Computed values

According to r2SCAN+U+rVV10, MnF₄ [No. 14] has a Néel temperature TN of 6.3 K, a magnetic transition temperature from mean-field theory (MFT) of 11 K, a Curie-Weiss temperature θCW of -4.0 K, a magnon bandwidth of 2.6 meV, a max. magnon speed of 0.50 km s⁻¹ and a lowest spin-wave speed c_min of 0.32 km s⁻¹. When MnF4 (amorphous) is measured, the Curie-Weiss temperature is -10 K (90 to 295 K, magnetic susceptibility).
At the r2SCAN+rVV10 level, Hg₂TcCl₈ [No. 12] shows a Néel temperature TN of 26 K, a magnetic transition temperature from mean-field theory (MFT) of 62 K, a Curie-Weiss temperature θCW of -64 K, a magnon bandwidth of 11 meV, a max. magnon speed of 9.7 km s⁻¹ and a lowest spin-wave speed c_min of 1.5 km s⁻¹.
At the r²SCAN level, CaRh₂As₂ [No. 139] shows a Néel temperature TN of 109 K, a magnetic transition temperature from mean-field theory (MFT) of 158 K, a Curie-Weiss temperature θCW of 136 K and a magnon bandwidth of 403 meV.